Simulation summary

When a two-dimensional (2D) nanosheet of ZrSn2S6 (space group C2/m) (N = 2 layers) is calculated with rev-vdW-DF2, the cleavage energy E_cl is 0.30 J m⁻².
We ran MACE-MPA-0+D3(BJ) (machine-learned potential) on a two-dimensional (2D) nanosheet of magnesium indium selenide (space group R-3m) (layer number N = 1) and found that its cleavage energy E_cl is 0.28 J m⁻².
When a two-dimensional (2D) nanosheet of SnSb2Se2Te2 (space group R3m) (N = 2 layers) is calculated with PBE+D3(BJ), the cleavage energy E_cl is 0.52 J m⁻².
We ran PBE+D3(BJ) on a sheet of Sb2Te3 (space group R-3m) (3 layers) and found that its cleavage energy E_cl is 0.48 J m⁻².
We ran rev-vdW-DF2 on a two-dimensional (2D) nanosheet of r-boron nitride (N = 4 layers) and found that its cleavage energy E_cl is 0.39 J m⁻².
When a two-dimensional (2D) nanosheet of 4H-cadmium iodide (space group P63mc) (N = 2 layers) is calculated with PET-OMat-S+D3(BJ) (machine-learned potential), the cleavage energy E_cl is 0.22 J m⁻².
When a two-dimensional (2D) nanosheet of Ge2SSe (space group Pmc21) (layer number N = 1) is calculated with rev-vdW-DF2, the cleavage energy E_cl is 0.49 J m⁻².
When a two-dimensional (2D) nanosheet of BiSbSeTe2 (space group R3m) (layer number N = 1) is calculated with PBE+D3(BJ), the cleavage energy E_cl is 0.47 J m⁻².
When a two-dimensional (2D) nanosheet of In6TeSSe4 (space group Cm) (layer number N = 1) is calculated with PET-OMat-S+D3(BJ) (machine-learned potential), the cleavage energy E_cl is 0.52 J m⁻².
We ran PBE+D3(BJ) on a sheet of SnSeS (space group P1) (2 layers) and found that its cleavage energy E_cl is 0.35 J m⁻².
When a two-dimensional (2D) nanosheet of antimony tribromide (space group C2/m) (N = 2 layers) is calculated with optB88-vdW, the cleavage energy E_cl is 0.30 J m⁻².
We ran rVV10 on a two-dimensional (2D) nanosheet of SnCuO2 (space group P4mm) (layer number N = 1) and found that its cleavage energy E_cl is 0.38 J m⁻².